Compound & Space group & Functional & Result \\
\hline
TiP3N6 & P21/c & r²SCAN+rVV10 & cell volume V 840.0 Å³; number of formula units Z 8; volume per atom 10.50 Å³ \\
Si5Ge3 & P1 & GFN1-xTB (tight binding) & unit-cell volume 168.1 Å³; number of formula units Z 1 \\
CdZnSeTe & P3m1 & PET-OMAD-S (machine-learned potential) & unit cell volume (4 atoms) 112.4 Å³ \\
tantalum niobium nitride TaNbN & P4/nmm & PET-OMat-S (machine-learned potential) & volume of the conventional unit cell (Z = 2) 80.18 Å³ \\
vanadium niobium tantalum oxide VNb$_2$TaO$_8$ & P2/m & GGA-PBE & volume of the conventional unit cell 140.5 Å³; number of formula units Z 1; volume per atom 11.71 Å³ \\
Cs2RbLuCl6 & Fm-3m & r²SCAN & unit cell volume (Z = 4) 1451 Å³; volume per atom 36.27 Å³ \\
iridium cobalt palladium silicide IrCo$_2$PdSi$_4$ & Pmmm & GGA-PBEsol & unit cell volume (8 atoms) 96.89 Å³; volume per atom 12.11 Å³ \\
Tb-Al compound Tb$_3$Al & Pm-3m & GGA-PBE & unit cell volume 106.5 Å³; number of atoms in the cell 4; volume per atom 26.62 Å³ \\